## monoclinic Al2Se2S in C2/m
r²SCAN+rVV10 results
phonon contribution to the entropy (T = 50 K): 14.5 J/(mol K)
phonon contribution to the entropy (T = 100 K): 45.5 J/(mol K)
phonon contribution to the entropy (T = 200 K): 102.0 J/(mol K)
phonon contribution to the entropy (T = 298 K): 144.0 J/(mol K)
phonon contribution to the entropy (T = 600 K): 225.5 J/(mol K)
phonon contribution to the entropy (T = 1000 K): 288.0 J/(mol K)

## cubic Co2Zr in Fd-3m
PBEsol+DMFT results
electronic specific heat coefficient: 12.729 mJ/(mol K²)

## orthorhombic In5Au2Sr in Immm
DFT (r2SCAN) results
E_hull: 42 meV per atom
cohesive energy Ec: 3.01 eV atom⁻¹
electronic DOS g(EF): 0.34 per eV per atom
unrenormalised electronic heat capacity coefficient: 6.32 mJ/(mol K²)
theoretical density: 8.84 g/cm3
SOC-corrected formation energy: -0.438 eV atom⁻¹

## orthorhombic RhMnZr2 in Cmmm
PBEsol+DMFT results
electronic specific heat coefficient: 5.088 mJ/(mol K²)

## tetragonal Co2MgP2 in I4/mmm, double counting: fixed, bands: pbesol, kelvin: 600
PBEsol+DMFT at 600 K with a fixed double counting results
smaller of the magnetic-ion shares of the valence and conduction band edge states in DMFT, taken as 0 when no gap exists or a wide band sets it: 0.00 %
electronic heat capacity coefficient by DMFT: 7.5 mJ/(mol K²)

## Ba2Co(SeO3)2Cl2 in Pnnm
r²SCAN+U results
phonon contribution to the entropy (T = 50 K): 42 J/(mol K)
phonon contribution to the entropy (T = 100 K): 126 J/(mol K)
phonon contribution to the entropy (T = 200 K): 264 J/(mol K)
phonon contribution to the entropy (T = 298 K): 364 J/(mol K)
phonon contribution to the entropy (T = 600 K): 566 J/(mol K)
phonon contribution to the entropy (T = 1000 K): 725 J/(mol K)

## monoclinic Co2Fe4Ti7 in C2/m, pressurized to 12 GPa
PBEsol+DMFT results
electronic specific heat coefficient: 54.57 mJ/(mol K²)

## rhombohedral MoSr4O6 in R-3c
harmonic phonons (r²SCAN, with PBEsol+U's Born charges) results
phonon entropy at 298 K calculated with r2SCAN: 272 J/(mol K)
harmonic heat capacity CV at 298 K (r2SCAN): 233 J/(mol K)
r2SCAN frequency of the highest-lying Γ phonon before the LO-TO correction: 600 cm⁻¹
r2SCAN imaginary soft-mode frequency (most negative value, 0 if none): 0 cm⁻¹
minimum optical phonon frequency at q = 0 (r2SCAN, imaginary given as negative): 79 cm⁻¹
phonon DOS centroid (r2SCAN): 268 cm⁻¹

## monoclinic CH4LiN3 in P21/c
r²SCAN+rVV10 results
CV at 50 K: 11.7 J/(mol K)
CV at 100 K: 32.4 J/(mol K)
CV at 200 K: 64.8 J/(mol K)
CV at 298 K: 91.8 J/(mol K)
CV at 600 K: 144.0 J/(mol K)
CV at 1000 K: 175.5 J/(mol K)

## orthorhombic BaBiO4B in Pnma
DFT (r2SCAN) results
CV at 50 K: 36.4 J/(mol K)
CV at 100 K: 72.1 J/(mol K)
CV at 200 K: 107.8 J/(mol K)
CV at 298 K: 127.4 J/(mol K)
CV at 600 K: 155.4 J/(mol K)
CV at 1000 K: 166.6 J/(mol K)

## spinel In2MnO4
r²SCAN+U results
phonon contribution to the entropy (T = 50 K): 9.8 J/(mol K)
phonon contribution to the entropy (T = 100 K): 35.7 J/(mol K)
phonon contribution to the entropy (T = 200 K): 95.2 J/(mol K)
phonon contribution to the entropy (T = 298 K): 146.3 J/(mol K)
phonon contribution to the entropy (T = 600 K): 254.8 J/(mol K)
phonon contribution to the entropy (T = 1000 K): 340.9 J/(mol K)

## MnPd3O8 in R-3m
DFT (r2SCAN) results
phonon contribution to the entropy (T = 50 K): 10 J/(mol K)
phonon contribution to the entropy (T = 100 K): 35 J/(mol K)
phonon contribution to the entropy (T = 200 K): 103 J/(mol K)
phonon contribution to the entropy (T = 298 K): 175 J/(mol K)
phonon contribution to the entropy (T = 600 K): 347 J/(mol K)
phonon contribution to the entropy (T = 1000 K): 491 J/(mol K)

## tetragonal CrMn2Rb6Cl12 in I4/mmm
r²SCAN+U+rVV10 results
E_hull: 7 meV per atom
electronic DOS g(EF): 0.04 per eV per atom
unrenormalised electronic heat capacity coefficient: 1.7 mJ/(mol K²)
theoretical density: 3.03 g/cm3

## orthorhombic NiSc3C4 in Immm
PBEsol+DMFT at 600 K with a fixed double counting, paramagnetic results
computed paramagnetic-phase band gap from dynamical mean-field theory: 0.0 eV
mass enhancement m*/m from DFT+DMFT: 1.08
DMFT Sommerfeld coefficient Cel/T per formula unit: 5.3 mJ/(mol K²)
largest single-axis instantaneous local moment from dynamical mean-field theory: 1.09 Bohr magnetons
largest long-lived local moment of the paramagnet along a single axis from dynamical mean-field theory: 0.05 Bohr magnetons
experimental value: band gap = 0 eV (a metal, no gap), Sommerfeld coefficient = 7.704 mJ/(mol K²) (specific heat)

## amorphous Sb25As5Te45S25
r²SCAN+rVV10 results
remark: a learned potential made the glass
vibrational contribution to the entropy at 300 K: 5.44 k_B per atom
E_ZPE: 23.0 meV per atom

## Fr2Cu2Cl5 in Imma
r²SCAN+rVV10 results
E_hull: 37 meV per atom
electronic DOS g(EF): 0.26 per eV per atom
unrenormalised electronic heat capacity coefficient: 5.40 mJ/(mol K²)
theoretical density: 4.88 g/cm3
SOC-corrected formation energy: -1.427 eV atom⁻¹